ZnYPO in R-3m, no. 166 was studied in r2SCAN, where its average linear thermal expansivity at T = 300 K equals 10.4 ppm/°C, its linear thermal expansivity α averaged over the range 300–1000 K equals 11.3 ppm/°C, its coefficient of thermal expansion at 300 K in the full quasiharmonic approximation equals 10.9 ppm/°C, its Gruneisen constant at 300 K equals 1.50, its thermal pressure slope αV·KT at 300 K equals 3.3 MPa/K and its relative volume increase due to zero-point motion equals 0.59 % of volume. Within r2SCAN, InGaN2 (indium gallium nitride) in I-42d, no. 122 is found to have an average linear thermal expansivity at T = 300 K of 3.9 ppm/°C, a linear thermal expansivity α averaged over the range 300–1000 K of 5.4 ppm/°C, a coefficient of thermal expansion at 300 K in the full quasiharmonic approximation of 4.0 ppm/°C, a Gruneisen constant at 300 K of 0.83, a thermal pressure slope αV·KT at 300 K of 1.9 MPa/K and a relative volume increase due to zero-point motion of 0.64 % of volume. Within r2SCAN+rVV10, Zn4TeSe3 in R3m, no. 160 is found to have an average linear thermal expansivity at T = 300 K of 7.6 ppm/°C, a linear thermal expansivity α averaged over the range 300–1000 K of 8.0 ppm/°C, a coefficient of thermal expansion at 300 K in the full quasiharmonic approximation of 7.9 ppm/°C, a Gruneisen constant at 300 K of 0.85, a thermal pressure slope αV·KT at 300 K of 1.4 MPa/K and a relative volume increase due to zero-point motion of 0.39 % of volume. Within r2SCAN, Ga8As7P in F-43m, no. 216 is found to have an average linear thermal expansivity at T = 300 K of 6.4 ppm/°C, a linear thermal expansivity α averaged over the range 300–1000 K of 7.0 ppm/°C, a coefficient of thermal expansion at 300 K in the full quasiharmonic approximation of 6.6 ppm/°C, a Gruneisen constant at 300 K of 0.83, a thermal pressure slope αV·KT at 300 K of 1.4 MPa/K and a relative volume increase due to zero-point motion of 0.39 % of volume. GaSr2SbO6 in I4/m, no. 87 was studied in r2SCAN, where its average linear thermal expansivity at T = 300 K equals 9.7 ppm/°C, its linear thermal expansivity α averaged over the range 300–1000 K equals 11.2 ppm/°C, its coefficient of thermal expansion at 300 K in the full quasiharmonic approximation equals 10.3 ppm/°C, its Gruneisen constant at 300 K equals 1.76, its thermal pressure slope αV·KT at 300 K equals 4.8 MPa/K and its relative volume increase due to zero-point motion equals 0.79 % of volume. Within r2SCAN, Zr5Ge3 in P63/mcm is found to have an average linear thermal expansivity at T = 300 K of 7.8 ppm/°C, a linear thermal expansivity α averaged over the range 300–1000 K of 8.2 ppm/°C, a coefficient of thermal expansion at 300 K in the full quasiharmonic approximation of 8.1 ppm/°C, a thermal expansivity due to electrons of 0.1 ppm/°C, a Gruneisen constant at 300 K of 1.49 and a thermal pressure slope αV·KT at 300 K of 3.0 MPa/K. the La-Pt compound LaPt in Cmcm, no. 63 was studied in r2SCAN, where its average linear thermal expansivity at T = 300 K equals 11.8 ppm/°C, its thermal expansivity due to electrons equals 0.1 ppm/°C, its Gruneisen constant at 300 K equals 1.89, its thermal pressure slope αV·KT at 300 K equals 3.1 MPa/K and its relative volume increase due to zero-point motion equals 0.22 % of volume. Within r2SCAN, Sc2Se2S in C2/m is found to have an average linear thermal expansivity at T = 300 K of 12.3 ppm/°C, a linear thermal expansivity α averaged over the range 300–1000 K of 13.0 ppm/°C, a coefficient of thermal expansion at 300 K in the full quasiharmonic approximation of 13.1 ppm/°C, a Gruneisen constant at 300 K of 1.21, a thermal pressure slope αV·KT at 300 K of 2.0 MPa/K and a relative volume increase due to zero-point motion of 0.51 % of volume. Experimentally, GeO2 (P42/mnm) has a linear thermal expansion coefficient of 4.51 10⁻⁶/K (tetragonal, 300 K, directional average) and a Grüneisen parameter of 1.166 (rutile, 293 K, thermal, from Hill average bulk modulus, ultrasonic pulse). rutile germanium dioxide in P4_2/mnm, no. 136 was studied in r2SCAN, where its average linear thermal expansivity at T = 300 K equals 5.4 ppm/°C, its linear thermal expansivity α averaged over the range 300–1000 K equals 7.1 ppm/°C, its coefficient of thermal expansion at 300 K in the full quasiharmonic approximation equals 5.6 ppm/°C, its Gruneisen constant at 300 K equals 1.27, its thermal pressure slope αV·KT at 300 K equals 3.8 MPa/K and its relative volume increase due to zero-point motion equals 0.79 % of volume.